First-principles data

Lu3As2Bi (space group P-3m1); MACE-MPA-0 (machine-learned potential); formation energy per atom: -1.22 eV per atom
Sm3Ni6Sb5 (space group P63/m); r²SCAN+rVV10; formation energy per atom: -0.66 eV per atom
BaSrCaFeO6 (space group F-43m); DFT (r2SCAN); formation energy per atom: -2.37 eV per atom
Zr3Cr8Al (space group P1); DFT (r2SCAN); formation energy per atom: 0.12 eV per atom
bismuth indate (space group R3c); DFT (PBEsol); formation energy per atom: -1.47 eV per atom
Ca2CuZn3 (space group R-3m); DFT (r2SCAN); formation energy per atom: -0.22 eV per atom
MgRhIrGe (space group F-43m); DFT (r2SCAN); formation energy per atom: -0.50 eV per atom
YMgCu2 (space group P63/mmc); DFT (r2SCAN); formation energy per atom: -0.20 eV per atom
Ru4C (space group P63/mmc); DFT (r2SCAN); formation energy per atom: 0.18 eV per atom
URu3B2 (space group P6/mmm); DFT (r2SCAN); formation energy per atom: -0.53 eV per atom
Mo2TiSiC4 (space group P3m1); DFT (r2SCAN); formation energy per atom: 0.09 eV per atom
MnTiV2O6 (space group P1); r²SCAN+U; formation energy per atom: -2.65 eV per atom
C4H10Cl2CuN2O4 (space group C2/c); r²SCAN+rVV10; formation energy per atom: -0.66 eV per atom
NiPt5 (space group Cmmm); DFT (r2SCAN); formation energy per atom: -0.07 eV per atom
K3Ca2PaSe6 (space group C2/m); r²SCAN+rVV10; formation energy per atom: -1.88 eV per atom
Pd5Al2Ge (space group Pbam); DFT (r2SCAN); formation energy per atom: -0.70 eV per atom
Rb3LiCu2Br8 (space group C2/m); r²SCAN+U+rVV10; formation energy per atom: -1.24 eV per atom
SnAtCl (space group Pnma); r²SCAN+rVV10; formation energy per atom: -0.80 eV per atom
BaPt3 (space group R-3m); BEEF-vdW; formation energy per atom: -0.64 eV per atom
LiNbRhIn (space group F-43m); hybrid DFT (HSE06); formation energy per atom: -0.52 eV per atom
Nb4WBe2Si (space group I4/mcm); DFT (r2SCAN); formation energy per atom: -0.41 eV per atom
trirutile zinc tantalate; r²SCANh; formation energy per atom: -2.81 eV per atom
Ti2CoAl4 (space group Cm); hybrid DFT (HSE06); formation energy per atom: -0.23 eV per atom
Mg3Cd5SbN (space group P4mm); DFT (r2SCAN); formation energy per atom: -0.34 eV per atom